LiGdF4 (I41/a) / HSE06+D3 / Gd spin moment: 6.87 μ_B